Computed values

Compound, Space group, Theory, Remark, Result
tetragonal TiW7, "P4/mmm, No. 123", PET-OMAD-S (machine-learned potential), -, unit cell volume 125.0 Å³; number of formula units Z 1
tetragonal MnPt, "P4/mmm, No. 123", RPBE, -, unit cell volume (Z = 1) 30.12 Å³
Ca4SbTe2Br, Cccm, GGA-PBEsol, -, unit cell volume (Z = 4) 979.5 Å³
trigonal As2Ni2PaTh, "P-3m1, No. 164", r²SCAN, -, unit cell volume 113.0 Å³; number of atoms in the cell 6; volume per atom 18.84 Å³
trigonal Cd5HgS4Se2, "P-3m1, No. 164", HSE, -, unit cell volume (12 atoms) 255.4 Å³
Ni5PdAgBi, Amm2, PET-OMat-S (machine-learned potential), -, unit cell volume 220.6 Å³; number of formula units Z 2
hexagonal Ge4LiMn6Sb2, "P6/mmm, No. 191", r²SCAN, -, unit cell volume 213.2 Å³; number of formula units Z 1
tetragonal CdTe2Zn, "P-4m2, No. 115", rev-vdW-DF2, -, unit cell volume (4 atoms) 130.8 Å³
orthorhombic BaMg2P2, "Fddd, No. 70", r²SCAN, -, unit cell volume 1013 Å³; number of formula units Z 8
monoclinic Mg7O24Si8, "C2/m, No. 12", r²SCAN, -, unit cell volume (78 atoms) 902.5 Å³
orthorhombic CoHf2IrSi4Zr2, "C222, No. 21", MACE-MPA-0 (machine-learned potential), -, unit cell volume (Z = 2) 333.8 Å³; volume per atom 16.69 Å³
cotunnite (Cl2Pb), -, BLYP, -, unit cell volume (12 atoms) 646.9 Å³
rhombohedral AsSe3Tl3, "R3m, No. 160", r2SCAN+D3, -, "unit cell volume (hexagonal axes, 21 atoms) 608.8 Å³"
rhombohedral BCMg2, "R3m, No. 160", r²SCAN, -, "unit cell volume (hexagonal axes, Z = 3) 138.0 Å³; volume per atom 11.50 Å³"
BaMgPt2Zn, I-4m2, SCAN, -, unit cell volume 212.8 Å³; number of formula units Z 2; volume per atom 21.28 Å³
orthorhombic CdMg4STe4, "Imm2, No. 44", HSE12, -, unit cell volume 631.1 Å³; number of formula units Z 2; volume per atom 31.56 Å³
rhombohedral H3Li3O3W, "R3, No. 146", GGA-PBEsol, -, unit cell volume (hexagonal axes) 297.4 Å³; number of atoms in the cell 30
hexagonal La2O3, "P-3m1, No. 164", HSE, -, unit cell volume (5 atoms) 81.65 Å³
monoclinic Ge6S5, "C2/m, No. 12", GGA-PBEsol, -, unit cell volume (Z = 2) 417.0 Å³
monoclinic As2CaO8Sn, "C2/m, No. 12", r²SCAN, -, unit cell volume 325.2 Å³; number of formula units Z 2
rhombohedral CeCuSeTe, "R-3m, No. 166", GGA-PBEsol, -, unit cell volume (hexagonal axes) 595.2 Å³; number of formula units Z 6
monoclinic Si4TiW2Zr, "Pm, No. 6", SevenNet-l3i5 (machine-learned potential), -, unit cell volume (8 atoms) 121.0 Å³
trigonal Ba3Hf2O9Sn, "P-3m1, No. 164", MACE-MPA-0 (machine-learned potential), -, unit cell volume 221.4 Å³; number of formula units Z 1
Sn2GeC3Si4, Cm, MACE-MPA-0 (machine-learned potential), doubtful: it relaxed to a cell whose proportions differ from the given one's by over 8%, unit cell volume 322.5 Å³; number of formula units Z 2
Na2PtSe2, Cmc21, r2SCAN+rVV10, -, unit cell volume (Z = 4) 439.2 Å³
cubic LaAlO3, Pm-3m, PET-OMat-S (machine-learned potential), -, unit cell volume 55.31 Å³; number of atoms in the cell 5; volume per atom 11.06 Å³
Sc2CI2, P-3m1, HSE06+D3, -, unit cell volume 116.5 Å³; number of atoms in the cell 5
Ba2In2O5, P21/c, r²SCAN, -, unit cell volume (18 atoms) 411.9 Å³; volume per atom 22.88 Å³
hexagonal BHfRu, "P-62m, No. 189", GGA-PBEsol, -, unit cell volume (9 atoms) 114.2 Å³
orthorhombic O4SiTi, "Cmmm, No. 65", PBE+U, -, unit cell volume 113.1 Å³; number of atoms in the cell 12; volume per atom 9.424 Å³
orthorhombic Al3Ba3Rh2, "Pnma, No. 62", r²SCAN, -, unit cell volume 851.8 Å³; number of formula units Z 4
orthorhombic CdMgTi4, "Cmmm, No. 65", PET-MAD-S 1.6 (machine-learned potential), -, unit cell volume (12 atoms) 220.1 Å³; volume per atom 18.34 Å³